Pd2NiAu [P4/mmm] | PBEsol+DMFT | largest screened d-shell local moment in the paramagnetic phase 0.857 μB | largest instantaneous d-shell magnetic moment 1.066 μB
CoNiCu2 [P-6m2], (11-20) surface, 3.7 Å film | PBEsol+DMFT | largest screened d-shell local moment in the paramagnetic phase 1.752 μB | largest instantaneous d-shell magnetic moment 1.901 μB
CrClBr2 [C2/m] | PBEsol+DMFT | largest screened d-shell local moment in the paramagnetic phase 3.115 μB | largest instantaneous d-shell magnetic moment 3.287 μB
HfV2N3 [P21/m] | PBEsol+DMFT | largest screened d-shell local moment in the paramagnetic phase 0.546 μB | largest instantaneous d-shell magnetic moment 1.818 μB | quasi-particle mass in units of the bare band mass 1.606
Pt5Cu2Ni [R-3m] | PBEsol+DMFT | largest screened d-shell local moment in the paramagnetic phase 0.416 μB | largest instantaneous d-shell magnetic moment 1.065 μB | quasi-particle mass in units of the bare band mass 1.304
La2Pd2Zn [C2/m] | PBEsol+DMFT | largest screened d-shell local moment in the paramagnetic phase 0.016 μB | largest instantaneous d-shell magnetic moment 0.723 μB | quasi-particle mass in units of the bare band mass 1.005
Zr3MoIn2C2 [P3m1] | PBEsol+DMFT | largest screened d-shell local moment in the paramagnetic phase 0.118 μB | largest instantaneous d-shell magnetic moment 1.774 μB | quasi-particle mass in units of the bare band mass 1.050
Co3PtNi2 [I41/amd] | PBEsol+DMFT | largest screened d-shell local moment in the paramagnetic phase 1.104 μB | largest instantaneous d-shell magnetic moment 1.714 μB | quasi-particle mass in units of the bare band mass 2.639
Rh2O3(II)-type Fe2O3, (100) biaxial strain, ε = -2.25% | PBEsol+DMFT | largest screened d-shell local moment in the paramagnetic phase 4.709 μB | largest instantaneous d-shell magnetic moment 4.735 μB
CoPd [R-3m], under 10 GPa | PBEsol+DMFT (remark: doubtful: the cells may be in different spin or electronic states, so their differences needn't come from the stated change) | largest screened d-shell local moment in the paramagnetic phase 1.840 μB | largest instantaneous d-shell magnetic moment 1.948 μB
BaSrLa2CoTe2O12 [R3] | PBEsol+DMFT | largest screened d-shell local moment in the paramagnetic phase 2.857 μB | largest instantaneous d-shell magnetic moment 2.886 μB
MoCoPt6 [P4/mmm] | PBEsol+DMFT (remark: not the ground state) | largest screened d-shell local moment in the paramagnetic phase 1.805 μB | largest instantaneous d-shell magnetic moment 1.935 μB